DFT results

## Li3CuNb4O12 [P1, no. 1]
r2SCAN shifted to the HSE06 gap results
RI (long-wavelength limit): 2.29
ε_∞: 5.24
n(589 nm): 2.43
long-wavelength Δn: 0.137
birefringence (λ = 589 nm): 0.190
direct absorption onset at α = 1 μm⁻¹: 2.63 eV

## MgHgZnF6 [P-31c, no. 163]
r2SCAN shifted to the HSE06 gap results
RI (long-wavelength limit): 1.54
ε_∞: 2.38
n(589 nm): 1.56
long-wavelength Δn: 0.006
birefringence (λ = 589 nm): 0.005
Abbe coefficient: 51

## RbCuS [Pnma, no. 62]
r2SCAN+rVV10 shifted to the HSE06 gap results
RI (long-wavelength limit): 1.91
ε_∞: 3.65
n(589 nm): 2.02
long-wavelength Δn: 0.290
birefringence (λ = 589 nm): 0.436
Abbe coefficient: 8.5

## Tl2CaNiF6 [Fm-3m, no. 225]
r2SCAN+U shifted to the HSE06 gap results
RI (long-wavelength limit): 1.77
ε_∞: 3.12
n(589 nm): 1.80
Abbe coefficient: 36
direct absorption onset at α = 1 μm⁻¹: 5.46 eV
calculated onset–gap separation (E_onset − E_gap): 0.23 eV

## Rb3TlAc2O6 [C2/m, no. 12]
r2SCAN shifted to the HSE06 gap results
RI (long-wavelength limit): 1.95
ε_∞: 3.80
n(589 nm): 2.02
long-wavelength Δn: 0.096
birefringence (λ = 589 nm): 0.117
Abbe coefficient: 15

## K2SrCr2O8 [R-3m, no. 166]
r2SCAN shifted to the HSE06 gap results
RI (long-wavelength limit): 1.94
ε_∞: 3.78
n(589 nm): 2.01
long-wavelength Δn: 0.009
birefringence (λ = 589 nm): 0.012
Abbe coefficient: 20

## Tl3IF2 [P21/m]
r2SCAN+rVV10 shifted to the HSE06 gap results
RI (long-wavelength limit): 2.26
ε_∞: 5.13
n(589 nm): 2.40
long-wavelength Δn: 0.057
birefringence (λ = 589 nm): 0.078
Abbe coefficient: 12

## K2Cu3P4O12F4 [P21/c]
r2SCAN shifted to the HSE06 gap results
RI (long-wavelength limit): 1.59
ε_∞: 2.52
n(589 nm): 1.60
long-wavelength Δn: 0.059
birefringence (λ = 589 nm): 0.070
Abbe coefficient: 43

## ordered Cd0.5Zn0.5F2 [I41/a, no. 88]
r2SCAN shifted to the HSE06 gap results
RI (long-wavelength limit): 1.55
ε_∞: 2.39
n(589 nm): 1.56
long-wavelength Δn: 0.005
birefringence (λ = 589 nm): 0.005
Abbe coefficient: 73

## KClO4 [Pnma]
r2SCAN shifted to the HSE06 gap results
RI (long-wavelength limit): 1.55
ε_∞: 2.41
n(589 nm): 1.56
long-wavelength Δn: 0.008
birefringence (λ = 589 nm): 0.009
Abbe coefficient: 80
measured: refractive index 1.471 (at 589 nm)

## aluminium bromide (AlBr3) [C2/m, no. 12]
r2SCAN+rVV10 shifted to the HSE06 gap results
RI (long-wavelength limit): 1.94
ε_∞: 3.76
n(589 nm): 1.98
long-wavelength Δn: 0.046
birefringence (λ = 589 nm): 0.052
Abbe coefficient: 34

## Pu(SO4)(TeO3) [P21/c, no. 14]
r2SCAN+rVV10 shifted to the HSE06 gap results
RI (long-wavelength limit): 1.98
ε_∞: 3.93
n(589 nm): 2.04
long-wavelength Δn: 0.143
birefringence (λ = 589 nm): 0.169
Abbe coefficient: 22

## NaLi2CuH4 [I-42m, no. 121]
r2SCAN shifted to the HSE06 gap results
RI (long-wavelength limit): 1.98
ε_∞: 3.92
n(589 nm): 2.07
long-wavelength Δn: 0.053
birefringence (λ = 589 nm): 0.066
Abbe coefficient: 15

## Rb2NaCuCl6 [Fm-3m, no. 225]
r2SCAN+rVV10 shifted to the HSE06 gap results
RI (long-wavelength limit): 2.06
ε_∞: 4.26
n(589 nm): 3.17
direct absorption onset at α = 1 μm⁻¹: 1.60 eV
calculated onset–gap separation (E_onset − E_gap): 0.18 eV
direct absorption onset at α = 10 μm⁻¹: 1.91 eV

## RhPTe [P213, no. 198]
r2SCAN shifted to the HSE06 gap results
RI (long-wavelength limit): 4.26
ε_∞: 18.1
n(589 nm): 6.10
direct absorption onset at α = 1 μm⁻¹: 1.69 eV
calculated onset–gap separation (E_onset − E_gap): 0.43 eV
direct absorption onset at α = 10 μm⁻¹: 2.03 eV

## Sr2NpPuO6 [P21/c, no. 14]
r2SCAN shifted to the HSE06 gap results
RI (long-wavelength limit): 2.09
ε_∞: 4.38
n(589 nm): 2.25
long-wavelength Δn: 0.062
birefringence (λ = 589 nm): 0.101
direct absorption onset at α = 1 μm⁻¹: 2.55 eV

## SrMnN2 [P21/c, no. 14]
r2SCAN shifted to the HSE06 gap results
RI (long-wavelength limit): 3.44
ε_∞: 11.9
long-wavelength Δn: 1.265
birefringence (λ = 589 nm): 1.584
direct absorption onset at α = 1 μm⁻¹: 1.24 eV

## CsTlW2O8 [P-3m1, no. 164]
r2SCAN shifted to the HSE06 gap results
RI (long-wavelength limit): 1.75
ε_∞: 3.06
n(589 nm): 1.78
long-wavelength Δn: 0.027
birefringence (λ = 589 nm): 0.028
Abbe coefficient: 36

## Cs2CeTe3O12 [R-3m]
r2SCAN shifted to the HSE06 gap results
RI (long-wavelength limit): 1.87
ε_∞: 3.50
n(589 nm): 1.92
long-wavelength Δn: 0.051
birefringence (λ = 589 nm): 0.059
Abbe coefficient: 25

## ScGaMoO6 [P42nm, no. 102]
r2SCAN shifted to the HSE06 gap results
RI (long-wavelength limit): 2.35
ε_∞: 5.51
n(589 nm): 2.47
long-wavelength Δn: 0.086
birefringence (λ = 589 nm): 0.078
Abbe coefficient: 13

## AlHI [P-1]
r2SCAN+rVV10 shifted to the HSE06 gap results
RI (long-wavelength limit): 2.18
ε_∞: 4.77
n(589 nm): 2.31
long-wavelength Δn: 0.281
birefringence (λ = 589 nm): 0.336
Abbe coefficient: 12

## GdInTeO6 [P312]
r2SCAN shifted to the HSE06 gap results
RI (long-wavelength limit): 1.89
ε_∞: 3.58
n(589 nm): 1.92
long-wavelength Δn: 0.042
birefringence (λ = 589 nm): 0.043
Abbe coefficient: 43

## CsGdMgSe3 [Cmcm]
r2SCAN+rVV10 shifted to the HSE06 gap results
RI (long-wavelength limit): 2.19
ε_∞: 4.79
n(589 nm): 2.30
long-wavelength Δn: 0.097
birefringence (λ = 589 nm): 0.130
Abbe coefficient: 14

## Na3BaSr2BiSb2 [Amm2, no. 38]
r2SCAN+rVV10 shifted to the HSE06 gap results
RI (long-wavelength limit): 2.98
ε_∞: 8.86
n(589 nm): 3.89
long-wavelength Δn: 0.009
birefringence (λ = 589 nm): 0.555
direct absorption onset at α = 1 μm⁻¹: 1.61 eV